Simulation summary

| compound | symmetry | case | experiment | method | remark | result |
|---|---|---|---|---|---|---|
| O3-TiNaO2 | R-3m | - | - | PBEsol | - | DOS near E_F (about ±0.2 eV) 0.473 states/eV per atom; ⟨v_F⟩ 3.281 10⁵ m/s; isotropically averaged Drude plasma energy 3.876 eV; basal-plane Drude plasma energy ħω_p 4.702 eV; free-carrier plasma energy in the c direction 0.923 eV; orientation-averaged ρλ product 12.16 10⁻¹⁶ Ω m² |
| AuAgIn | F-43m | - | - | PBE+SOC | - | DOS near E_F (about ±0.2 eV) 0.386 states/eV per atom; ⟨v_F⟩ 11.07 10⁵ m/s |
| WNbCSi | Pmm2 | on the lattice of WMoCSi | - | PBEsol | - | DOS near E_F (about ±0.2 eV) 0.587 states/eV per atom; ⟨v_F⟩ 3.581 10⁵ m/s; isotropically averaged Drude plasma energy 4.683 eV; orientation-averaged ρλ product 10.32 10⁻¹⁶ Ω m² |
| Pd4Se(001) | P-42_1c | 11.3 Å thin film | - | r2SCAN+rVV10 | - | DOS near E_F (about ±0.2 eV) 0.594 states/eV per atom |
| TiNbHfN3 | I4mm | - | - | r2SCAN+SOC | - | DOS near E_F (about ±0.2 eV) 0.318 states/eV per atom |
| TaNbC2 | P-6m2 | - | - | PBE | - | DOS near E_F (about ±0.2 eV) 0.844 states/eV per atom; ⟨v_F⟩ 3.439 10⁵ m/s |
| NiAgAl | I4mm | on the lattice of NiCuAl | - | PBEsol | - | DOS near E_F (about ±0.2 eV) 0.372 states/eV per atom; ⟨v_F⟩ 7.865 10⁵ m/s; isotropically averaged Drude plasma energy 7.449 eV; basal-plane Drude plasma energy ħω_p 7.708 eV; free-carrier plasma energy in the c direction 6.902 eV; orientation-averaged ρλ product 7.357 10⁻¹⁶ Ω m² |
| rock salt yttrium monosulfide | - | uniaxial [110] strain of +2%, laterally clamped | - | PBE | - | DOS near E_F (about ±0.2 eV) 0.472 states/eV per atom; ⟨v_F⟩ 8.375 10⁵ m/s; isotropically averaged Drude plasma energy 6.616 eV; orientation-averaged ρλ product 10.22 10⁻¹⁶ Ω m²; elastic strain energy 3.472 meV/atom; axial stress under uniaxial loading (tensile positive) 2.744 GPa |
| Cu3SbTe4 | P-43m | - | - | r2SCAN | - | DOS near E_F (about ±0.2 eV) 0.510 states/eV per atom |
| δ-titanium hydride | - | - | - | PBE | - | DOS near E_F (about ±0.2 eV) 0.581 states/eV per atom; ⟨v_F⟩ 1.911 10⁵ m/s |
| Cu3NiRu | I4mm | under biaxial strain of -2.4% in the (110) plane, other dimensions fixed | - | LDA | - | DOS near E_F (about ±0.2 eV) 0.928 states/eV per atom |
| fcc Ir | Fm-3m | at 12 GPa | - | WC | - | DOS near E_F (about ±0.2 eV) 0.868 states/eV per atom; ⟨v_F⟩ 8.221 10⁵ m/s |
| W2Zr | Fd-3m | - | - | r2SCAN | - | DOS near E_F (about ±0.2 eV) 0.400 states/eV per atom |
| hcp silver | P6_3/mmc | 1.5 GPa | Ag (Fm-3m) at ambient pressure: plasma energy = 9 eV, plasma energy = 9.12 eV (Drude model), plasma energy = 9.1 eV (Drude, interband term separate) | LDA | - | DOS near E_F (about ±0.2 eV) 0.268 states/eV per atom; ⟨v_F⟩ 13.69 10⁵ m/s; isotropically averaged Drude plasma energy 9.376 eV; basal-plane Drude plasma energy ħω_p 9.378 eV; free-carrier plasma energy in the c direction 9.373 eV; orientation-averaged ρλ product 7.917 10⁻¹⁶ Ω m² |
| B2 MgLa | Pm-3m | +2% uniaxial strain along [001] | - | PBE | - | DOS near E_F (about ±0.2 eV) 0.995 states/eV per atom; ⟨v_F⟩ 3.640 10⁵ m/s; elastic strain energy 1.238 meV/atom; axial stress under uniaxial loading (tensile positive) 0.562 GPa |
| LaB6 | Pm-3m | +2% uniaxial strain along [001] | - | PBEsol+SOC | - | DOS near E_F (about ±0.2 eV) 0.133 states/eV per atom |
| RhPtIr2 | P4/mmm | - | - | RPBE | - | DOS near E_F (about ±0.2 eV) 1.191 states/eV per atom; ⟨v_F⟩ 4.291 10⁵ m/s |
| Ti2Ni | P-3m1 | - | - | PBE | - | DOS near E_F (about ±0.2 eV) 1.136 states/eV per atom; ⟨v_F⟩ 2.966 10⁵ m/s |
| hafnium trialuminide (HfAl3) | Pm-3m | same cell size and shape as HfIr3 | - | PBE | - | DOS near E_F (about ±0.2 eV) 0.402 states/eV per atom; ⟨v_F⟩ 8.439 10⁵ m/s |
| SnTaCa2O6 | P4/mmm | - | - | LDA | - | DOS near E_F (about ±0.2 eV) 0.419 states/eV per atom |
| Mo2W | Fmmm | - | - | r2SCAN | - | DOS near E_F (about ±0.2 eV) 0.486 states/eV per atom; ⟨v_F⟩ 8.172 10⁵ m/s |
| AuLaGe | P6_3mc | - | - | LDA | doubtful | DOS near E_F (about ±0.2 eV) 0.301 states/eV per atom |
| AlNi | R-3m | on the lattice of AlCu | - | PBEsol | - | DOS near E_F (about ±0.2 eV) 0.474 states/eV per atom; ⟨v_F⟩ 5.568 10⁵ m/s; maximum local spin moment 0.000 Bohr magnetons |
| tetragonal lanthanum dicarbide | I4/mmm | uniaxially strained by +2% along [110] | - | r2SCAN | - | DOS near E_F (about ±0.2 eV) 0.315 states/eV per atom; ⟨v_F⟩ 7.669 10⁵ m/s; isotropically averaged Drude plasma energy 5.827 eV; orientation-averaged ρλ product 12.62 10⁻¹⁶ Ω m² |